DFT results

MnNiZn2 (P4/mmm) | PBE (remark: another spin order may be lower) | net magnetic moment 3.03 μB per formula unit
Sr2Co2O5 (Amm2) | HSE06 | net magnetic moment 1.00 μB per formula unit
Ho9Tl7 (I-42m) | PBE (remark: 4f moments left out) | net magnetic moment 0.00 μB per formula unit
1T-Ta2CS2 (P-3m1) | r2SCAN | net magnetic moment 0.00 μB per formula unit
BaCaTi2O6 (I4mm) | r²SCAN+rVV10 | net magnetic moment 0.00 μB per formula unit
Na2RuCl6 (R-3) | HISS (remark: another spin order may be lower) | net magnetic moment 2.00 μB per formula unit
Fe2CuSn2 (Pmma) | r2SCAN | net magnetic moment 0.00 μB per formula unit
FeCoB (Fmmm) | PBE | net magnetic moment 3.04 μB per formula unit
Zr4GaGe7 (Pmm2) | r2SCAN | net magnetic moment 0.00 μB per formula unit
BaCaGaSbO6 (R3) | r²SCAN+rVV10 | net magnetic moment 0.00 μB per formula unit
Ba7W16O48Te (P1) | r²SCAN+U | net magnetic moment 0.00 μB per formula unit
CoPd2Te2 (Ibam) | r2SCAN (remark: the magnetic order is undecided) | net magnetic moment 0.00 μB per formula unit
pyrochlore La2Hf2O7 | HSE06 | net magnetic moment 0.00 μB per formula unit
LiSc5Zr3N9 (Fmm2) | r2SCAN | net magnetic moment 0.00 μB per formula unit
LiIrSe2 (P-3m1) | r²SCAN+rVV10 | net magnetic moment 0.00 μB per formula unit
Mg4Cd4Zn7GeSe16 (C2) | r2SCAN | net magnetic moment 0.00 μB per formula unit
Sc2Fe2In (P4/mbm) | PBE (remark: another spin order may be lower) | net magnetic moment 3.29 μB per formula unit
SmSI (R-3m) | HSE06+D3(BJ) (remark: other calculations of this phase find no net moment) | net magnetic moment 5.00 μB per formula unit
Y2NiBe2Si (Pmm2) | r2SCAN | net magnetic moment 0.00 μB per formula unit
LiTcO4 (Fd-3m) | PBEsol | net magnetic moment 0.00 μB per formula unit
KBa2La2(BO3)3Te (C2221) | r²SCAN+rVV10 | net magnetic moment 0.00 μB per formula unit
CsW(O2)F5 (Cm) | r²SCAN+rVV10 | net magnetic moment 0.00 μB per formula unit
IrCo2NiAl4 (Pmm2) | PBE (remark: another spin order may be lower) | net magnetic moment 0.62 μB per formula unit
TlAgHgI4 (I-4) | HSE06 | net magnetic moment 0.00 μB per formula unit